N (R-3c), pressurized to 1 GPa by LDA => average volume per atom 14.4 Å3/atom